DFT results

Crystal	Symmetry	System	Functional	Thermopower S with 1e+18 carriers/cm³ at 600 K [uV/K]	Thermopower S with 1e+19 carriers/cm³ at 600 K [uV/K]	Thermopower S with 1e+20 carriers/cm³ at 600 K [uV/K]	Thermopower S with 1e+21 carriers/cm³ at 600 K [uV/K]
Ag2CuPS4	#82	mobile holes (h⁺)	r²SCAN + SOC	780	581	385	199
chalcopyrite zinc silicon diarsenide	-	mobile holes (h⁺)	r²SCAN + SOC	554	361	196	83